Simulation summary

r2SCAN with HSE06 band edges predicts that S vacancy in AgScS2 (space group P-3m1) (in the growth that favours it most) (remark: further charges may be stable) has a formation energy with the Fermi level at midgap of 2.47 eV.

r2SCAN+rVV10 with HSE06 band edges gives H_{i} in In2TeSe2 (space group I4_1md, no. 109) (in the growth regime where the defect forms most readily) (remark: further charges may be stable) a formation energy with the Fermi level at midgap of 1.47 eV.

r2SCAN with HSE06 band edges gives Ce_{Lu} in Lu2Mo3O12 (space group Pbcn, no. 60) (in the growth regime where the defect forms most readily) a formation energy with the Fermi level at midgap of -0.06 eV.

r2SCAN+rVV10 with HSE06 band edges gives C_{As} in MgSnAsP (space group I2_12_12_1, no. 24) (in the growth regime where the defect forms most readily) a formation energy with the Fermi level at midgap of 2.76 eV.

r2SCAN with HSE06 band edges gives Ni-site Tm in Ta2Ni3S8 (space group Pbam, No. 55) (4g position, fractional coordinates 0.15, 0.27, 0, growth environment where the defect forms most readily) (remark: further charges may be stable) a formation energy with the Fermi level at midgap of 2.02 eV.

r2SCAN+rVV10 with HSE06 band edges predicts that Ge on Se's site in α-GeSe (space group Pnma) (in the growth that favours it most) (remark: further charges may be stable) has a formation energy with the Fermi level at midgap of 1.60 eV.

r2SCAN with HSE06 band edges gives Mg_{Be} in wurtzite BeTe (in the growth regime where the defect forms most readily) a formation energy with the Fermi level at midgap of 0.64 eV.

r2SCAN with HSE06 band edges gives Bi_{i} in Bi3SbO7 (space group P-1, no. 2) (in the growth regime where the defect forms most readily) a formation energy with the Fermi level at midgap of 2.19 eV.

r2SCAN with HSE06 band edges gives O_{i} in P2Te2O9 (space group Cc, no. 9) (in the growth regime where the defect forms most readily) a formation energy with the Fermi level at midgap of 2.25 eV.

r2SCAN with HSE06 band edges predicts that Li_{Zn} in stannite CuZn2GaSe4 (in the growth regime where the defect forms most readily) has a formation energy with the Fermi level at midgap of 0.04 eV.

r2SCAN with HSE06 band edges gives Zr on Y's site in alpha-YSF (space group P4/nmm) (in the growth that favours it most) (remark: further charges may be stable) a formation energy with the Fermi level at midgap of -0.03 eV.

r2SCAN with HSE06 band edges predicts that C on N's site in CuAu-ordered GaAlN2 (space group P-4m2) (in the growth that favours it most) has a formation energy with the Fermi level at midgap of 2.58 eV.

r2SCAN with HSE06 band edges predicts that interstitial N in SrMg2N2 (space group P-3m1) (in the growth that favours it most) has a formation energy with the Fermi level at midgap of 3.04 eV.

r2SCAN with HSE06 band edges predicts that Mg_{Zn} in Mg2ZnP2 (space group P3m1, no. 156) (in the growth regime where the defect forms most readily) has a formation energy with the Fermi level at midgap of 0.15 eV.

r2SCAN with HSE06 band edges predicts that F on S's site in Hf2N2S (space group P-3m1) (in the growth that favours it most) has a formation energy with the Fermi level at midgap of 0.43 eV.

r2SCAN+rVV10 with HSE06 band edges gives Mg_{Cd} in ordered Mg0.25Cd0.75Te (space group Amm2, no. 38) (4e site at (0.5, 0.25, 0.25), most favorable growth conditions for the defect) a formation energy with the Fermi level at midgap of 0.00 eV.